Computed values

- MgBeO2 in P3m1: r²SCAN+U cell volume V (Z = 1) 33.88 Å³
- Li2AlF5 in P4/mmm: HSE06 cell volume V 99.36 Å³, number of atoms in the cell 8
- LaTlSeTe in R3m: HSE06 cell volume V (hexagonal axes) 424.0 Å³, number of formula units Z 3
- Sc2NiAl in P4/mmm: vdW-DF2 cell volume V 73.44 Å³, number of formula units Z 1